| Formula | Space group | Theory | Sommerfeld coefficient [mJ/(mol K²)] |
|---|---|---|---|
| Zr4RuN4 | I4/m | PBEsol+DMFT | 11.817 |